Calculated properties

Within r²SCAN, K2Sr2Mo3O12 [P1] is found to have a unit cell volume (19 atoms) of 350.7 Å³ and a volume per atom of 18.46 Å³.
Within r²SCAN, AlGaB2N4 [Amm2] is found to have a volume of the conventional unit cell of 132.0 Å³ and a number of formula units Z of 2.
Within r2SCAN+rVV10, ZnSeO4 (zinc selenate) [I-4] is found to have a unit cell volume (Z = 2) of 191.0 Å³.
Within GGA-PBEsol, Nb4C4N [Cm] is found to have a cell volume (18 atoms) of 210.9 Å³.
Within GGA-PBEsol, MnP-type iron monophosphide is found to have a conventional cell volume of 87.71 Å³ and a number of formula units Z of 4.
CsBrF [I4/mmm] was studied in PET-OMAD-S (machine-learned potential), where its unit cell volume (Z = 4) equals 357.7 Å³.
CaCr4Zn8 [I4/mmm] was studied in GGA-PBE, where its cell volume (26 atoms) equals 415.7 Å³.
Within GGA-PBEsol, TiVGe [P-62m] is found to have a cell volume V (Z = 3) of 132.5 Å³.
ordered MgSe0.75Te0.25 [Cm] was studied in LDA, where its volume of the conventional unit cell (16 atoms) equals 432.9 Å³.
Within r²SCAN, black dioptase (copper metasilicate) is found to have a cell volume V (hexagonal axes) of 1400 Å³ and a number of formula units Z of 18.
Pt5CdAs [P4/mmm] was studied in r²SCAN, where its unit cell volume equals 114.5 Å³, its number of atoms in the cell equals 7 and its volume per atom equals 16.36 Å³.
RuPt3 [P4/mmm] was studied in r²SCAN, where its conventional cell volume equals 59.32 Å³, its number of formula units Z equals 1 and its volume per atom equals 14.83 Å³.
NiCr2Se4 [C2/m] was studied in r2SCAN+rVV10, where its cell volume equals 258.3 Å³ and its number of formula units Z equals 2.
C15 CaPt2 [Fd-3m] was studied in AM05, where its cell volume (24 atoms) equals 439.3 Å³ and its volume per atom equals 18.30 Å³.
MnCoPtCu [Pmmm] was studied in MACE-MPA-0 (machine-learned potential), where its unit cell volume equals 52.80 Å³, its number of formula units Z equals 1 and its volume per atom equals 13.20 Å³.
Within GGA-PBEsol, TiNbMoAl [P4mm] is found to have a unit cell volume of 64.19 Å³, a number of atoms in the cell of 4 and a volume per atom of 16.05 Å³.
Ti2SnPtSe8 [P2/m] was studied in vdW-DF, where its unit cell volume (Z = 1) equals 310.3 Å³.
InAl2PAs2 [Imm2] was studied in GGA-PBE, where its unit-cell volume (Z = 2) equals 292.9 Å³ and its volume per atom equals 24.41 Å³.
Within r²SCAN, rock salt barium sulfide [Fm-3m] is found to have a cell volume V (8 atoms) of 264.8 Å³ and a volume per atom of 33.11 Å³.
Within r²SCAN, RbI2 [P-1] is found to have a cell volume of 580.4 Å³, a number of formula units Z of 4 and a volume per atom of 48.37 Å³.
BaCuO2 (barium cuprate) [C2] was studied in r2SCAN+U+rVV10, where its volume of the unit cell equals 428.4 Å³, its number of formula units Z equals 6 and its volume per atom equals 17.85 Å³.
Au4Ga2Ge7 [Amm2] was studied in r²SCAN, where its unit cell volume (Z = 2) equals 554.8 Å³.
Within PET-OMat-S (machine-learned potential), Ta2ReRu [Fm-3m] is found to have a unit cell volume of 259.6 Å³ and a number of atoms in the cell of 16.
Nb14Sn3Bi2 [P4mm] was studied in r2SCAN+rVV10, where its volume of the conventional unit cell equals 404.5 Å³, its number of formula units Z equals 1 and its volume per atom equals 21.29 Å³.
Within GGA-PBEsol, SrTiO3 (strontium titanate) [R3m] is found to have a unit cell volume (hexagonal axes) of 177.1 Å³ and a number of formula units Z of 3.
Within r²SCAN, HfGe2O6 [C2/c] is found to have a unit-cell volume of 505.4 Å³ and a number of formula units Z of 4.
BaSrUNiO6 [F-43m] was studied in r²SCAN, where its unit cell volume (40 atoms) equals 562.2 Å³.
MoW7N8 [Imm2] was studied in PET-OMat-S (machine-learned potential), where its unit cell volume equals 328.6 Å³ and its number of formula units Z equals 2.
B2NAs [P-6m2] was studied in rev-vdW-DF2, where its cell volume V (4 atoms) equals 53.69 Å³.
Pd2TeSe3 [P21] was studied in GGA-PBEsol, where its unit cell volume equals 245.0 Å³ and its number of formula units Z equals 2.
Pt4NiAl2Co3 [Amm2] was studied in r2SCAN+rVV10, where its volume of the unit cell (Z = 2) equals 262.8 Å³.
LaSn [Pm-3m] was studied in GGA-PBEsol, where its cell volume V equals 59.43 Å³ and its number of formula units Z equals 1.